{"compound": "BaTi0.75Zr0.25O3/potassium tantalate heterojunction, (001) orientation, at the in-plane lattice constant of KTaO3", "method": "a dielectric-dependent hybrid + spin-orbit coupling", "remark": "this method failed a lab check: barrier for electrons", "conduction band offset ΔE_c (positive if lower in BaTi0.75Zr0.25O3) [eV]": 0.150}
{"compound": "ScNi2Al", "space_group": "Fm-3m", "system": "wavelength: 633, thickness: 10", "method": "DFT (PBEsol)", "mean absorption cross section per unit volume of a small sphere in water at wavelengths from 400 to 700 nm [μm² per μm³]": 18.4, "mean absorption cross section per unit volume of a small sphere in water at wavelengths from 700 to 1350 nm [μm² per μm³]": 8.8, "imaginary part of the interband dielectric function averaged over 800–2500 nm": 29.6}
{"compound": "BaPt2S3", "space_group": "P41212", "system": "temp. 600 K", "method": "DFT (r2SCAN)", "κ_L ∥ a (within one 100 nm grain) [W/m-K]": 0.84, "κ_L along b in a single 100 nm grain [W/m-K]": 0.84, "κ_L along c in a single 100 nm grain [W/m-K]": 0.67}
{"compound": "SrPd2In5(103) surface", "space_group": "Immm", "method": "DFT (r2SCAN)", "surface energy [J m⁻²]": 0.7}
{"compound": "YSc3Cu4", "space_group": "P4/mmm", "method": "DFT (r2SCAN)", "spectral position of the reflectivity minimum [nm]": 440, "reflectivity at the bottom of the spectral dip [%]": 29}
{"compound": "Ir2Cu2Ni", "space_group": "R-3m", "system": "lattice fixed to that of Ir2Cu2Pd", "method": "DFT (PBEsol)", "lowest zone-center optical phonon frequency (negative if imaginary) [1/cm]": 61.87}
{"compound": "C9H6Cl4N4O2", "space_group": "P-1", "method": "r2SCAN+rVV10", "⟨V_Bader⟩(C) [Å3]": 7.5, "⟨V_Bader⟩(H) [Å3]": 3.4, "⟨V_Bader⟩(O) [Å3]": 19.1, "⟨V_Bader⟩(N) [Å3]": 15.2, "⟨V_Bader⟩(Cl) [Å3]": 27.5}
{"compound": "CuInCr4Se8", "space_group": "F-43m", "method": "r2SCAN+U and HSE06", "effective e_33 along the optimum direction [C/m2]": 0.10, "longitudinal piezoelectric d constant maximised over direction [pC/N]": 1.2, "max. shear d coefficient [pC/N]": 2.1, "absolute value of the hydrostatic piezoelectric modulus d_h [pC/N]": 0.0, "maximum g_33 over all directions [mV m/N]": 12.0, "largest squared electromechanical coupling coefficient for thickness vibration [%]": 0.1}
{"compound": "UCo", "space_group": "I213", "method": "DFT (r2SCAN)", "formation energy per atom [eV/atom]": -0.1}
{"compound": "TaCr2(11-22) surface", "space_group": "P63/mmc", "system": "non-spin-polarized", "method": "DFT (r2SCAN)", "surface energy [J m⁻²]": 3.5}
{"compound": "Cd2SeI2", "space_group": "P-3m1", "method": "r2SCAN+D4", "decomposition energy ΔE_d (compound minus competing phases) [meV/atom]": 45}
{"compound": "Sr3(BO3)2", "space_group": "R-3c", "method": "DFT (r2SCAN)", "E_above_hull [meV/atom]": 0.0, "E_coh [eV/atom]": 6.26, "crystallographic density D_x [g/cc]": 4.26}
{"compound": "C3H4LiN7O", "space_group": "P-1", "method": "r2SCAN+rVV10", "phonon free energy F_ph(50 K) [meV/atom]": 179, "phonon free energy F_ph(100 K) [meV/atom]": 177, "phonon free energy F_ph(200 K) [meV/atom]": 172, "phonon free energy F_ph(298 K) [meV/atom]": 163, "phonon free energy F_ph(600 K) [meV/atom]": 113, "phonon free energy F_ph(1000 K) [meV/atom]": 8}
{"compound": "TaTl3Po4", "space_group": "I-43m", "method": "r2SCAN+rVV10", "energy offset between the first and second valence bands [eV]": 0.00}
{"compound": "FeNiPd", "space_group": "C2/m", "method": "r2SCAN + spin-orbit coupling", "net spin magnetization [T]": 1.25}
{"compound": "Na2Pb2Ge2O7", "space_group": "P-3", "method": "DFT (r2SCAN)", "energy offset between the first and second valence bands [eV]": 0.78}